r²SCAN gives IrSbP [P21/c] (for T = 600 K) a median free path (heat carriers) of 83 nm, a median speed (heat carriers) of 2.8 km/s and a median lifetime (heat carriers) of 28 ps. r2SCAN+rVV10 gives a (110)-oriented Sb4Si3O12 surface [I-43d] a surface ionization energy of 6.46 eV. r2SCAN+U shifted to the HSE06 gap predicts that AgMgCrCl6 [P-31c] has a refractive index at long wavelengths of 1.92, an electronic permittivity of 3.68, a refractive index at 589 nm of 1.99, a birefringence at long wavelengths of 0.005, a birefringence at 589 nm of 0.002 and a Abbe number of 16. r²SCAN predicts that LaMgIn [Imma] has a states at the Fermi level of 0.52 per eV per atom. r²SCAN predicts that Ca4PtAg2 [R-3m] has a nearest neighbours (Ca–Pt) of 3.06 Å and a nearest neighbours (Ca–Ag) of 3.07 Å. r²SCAN gives WRh4Ir2 [C2/m] a reflectance (450 nm) of 70 %, a reflectance (550 nm) of 71 %, a reflectance (633 nm) of 75 % and a reflectance (650 nm) of 75 %. r²SCAN predicts that Fe3Co9Al4 [Pm-3m] has a largest atomic moment of 3.00 μB, a magnetisation of 1.34 T, a size of the spin polarisation at Fermi level of 82 % and a lead of parallel spins over the best other order of 146 meV per magnetic atom. r2SCAN shifted to the HSE06 gap predicts that AgAlSe2 (silver aluminum diselenide) [P3m1] has a refractive index at 589 nm (across c) of 3.13 and a refractive index at 589 nm (along c) of 3.22. When AgAlSe2 (chalcopyrite, I-42d) is measured, the refractive index is 2.47. r2SCAN with spin–orbit coupling predicts that holes in Mg2ZnS3 [Cc] has a Seebeck coefficient at 300 K (doping 1e+18 per cm³) of 652 μV/K, a Seebeck coefficient at 300 K (doping 1e+19 per cm³) of 454 μV/K, a Seebeck coefficient at 300 K (doping 1e+20 per cm³) of 265 μV/K and a Seebeck coefficient at 300 K (doping 1e+21 per cm³) of 109 μV/K. WC predicts that NiAg2In3 [P3m1] has a density of states within about 0.2 eV of the Fermi level of 0.403 states/eV per atom. r2SCAN with HSE06 band edges predicts that the point defect V_{N} in alpha-trigermanium tetranitride (Wyckoff position 6c at (0.0, 0.68, 0.04)) (remark: further charges may be stable) has an emission width at 300 K (electron capture at charge +1) of 0.55 eV. r2SCAN+rVV10 predicts that C11H8BrNO3 [P-1] has a bulk over shear modulus of 2.53, a longitudinal sound speed of 3.47 km/s, a transverse sound speed of 1.76 km/s, a mean sound speed of 1.98 km/s, a Debye temperature of 268 K and a minimum lattice thermal conductivity of 0.81 W/(m K).